With HSE06, we obtain for Ta2Pt in P4/nmm a unit cell volume of 102.7 Å³ and a number of formula units Z of 2.
Calculations on FeCo5Pd in R3m with EAM (force field) yield a unit cell volume (hexagonal axes, 21 atoms) of 249.1 Å³ and a volume per atom of 11.86 Å³.
With r2SCAN, we obtain for AlB2-type ThAl2 a unit cell volume (3 atoms) of 70.35 Å³ and a volume per atom of 23.45 Å³.
Calculations on B2NSb in I-42d with WC yield a unit cell volume (Z = 4) of 172.9 Å³.